DFT results

r2SCAN predicts that Ca3ZnON2 (P4/mmm) has a static ε_r of 15.0.
HSE06 gives triclinic C22H22CuN8O4 (P-1, #2) a largest unsigned sphere-projected magnetic moment among copper sites of 0.71 μB.
r2SCAN gives monoclinic Mg4NF5 (C2/m, #12) (for T = 300 K) a wavenumber below which modes carry 50% of the heat in a polycrystal with 100 nm grains of 131 cm⁻¹ and a wavenumber below which modes carry 90% of the heat in a polycrystal with 100 nm grains of 447 cm⁻¹.
PBEsol gives a film, in (010) orientation, of manganese orthogermanate (Mn2GeO4) (thickness ~14 Å, Co replacing the outermost Mn atoms) an E_vac − E_F of 5.35 eV.